Simulation summary

Hg$_{2}$Ag$_{7}$Mg$_{3}$ (P4/mmm, #123)
functional: r²SCAN
unit cell volume (12 atoms): 220.0 Å³
volume per atom: 18.33 Å³

Be$_{2}$Zr (P6/mmm, #191)
functional: r²SCAN
cell volume V (3 atoms): 40.95 Å³